Computed values

With PBEsol+U+V (U and V by linear response), we obtain for Fe2VO5 [C2/c] (element: Fe) a PBEsol+U+V max. site moment of 3.93 Bohr magnetons.
With PBEsol+U+V (U and V by linear response), we obtain for MnSO4 [Cmcm] a PBEsol+U+V max. site moment of 4.24 Bohr magnetons.
With PBEsol+U+V (U and V by linear response), we obtain for VCO3 [R-3c] (element: V) a PBEsol+U+V max. site moment of 2.31 Bohr magnetons.
With PBEsol+U+V (U and V by linear response), we obtain for NaMnOF [P3m1] (element: Mn) a PBEsol+U+V max. site moment of 4.01 Bohr magnetons.
With PBEsol+U+V (U and V by linear response), we obtain for CoMnF4 [Cmmm] (element: Mn) a PBEsol+U+V max. site moment of 4.23 Bohr magnetons.
With PBEsol+U+V (U and V by linear response), we obtain for MgFe(SO4)2 [C2/m] (element: Fe) a PBEsol+U+V max. site moment of 3.45 Bohr magnetons.
Calculations on AgFe3O6 [C2/m] (element: Fe) with PBEsol+U+V (U and V by linear response) yield a PBEsol+U+V max. site moment of 3.89 Bohr magnetons.
Calculations on CoTiO3 [R3c] (element: Co) with PBEsol+U+V (U and V by linear response) yield a PBEsol+U+V max. site moment of 2.58 Bohr magnetons.